Computed values

According to DFT-r2SCAN, La5Ge3N in I4/mcm has a stiffness coefficient c11 of 88.7 GPa, a stiffness coefficient c12 of 7.7 GPa, a stiffness coefficient c13 of 32.4 GPa, a stiffness coefficient c33 of 95.3 GPa, a stiffness coefficient c44 of 42.9 GPa and a stiffness coefficient c66 of 25.0 GPa.
At the DFT-r2SCAN level, FeMoTi6 in I4/mmm (+1.5% uniaxial strain along [001]) shows an electronic DOS in a window of about ±0.2 eV centered on the Fermi energy of 1.223 states/eV per atom, an E_strained − E_unstrained of 1.222 meV atom⁻¹ and a uniaxial normal stress (compression negative) of 2.099 GPa.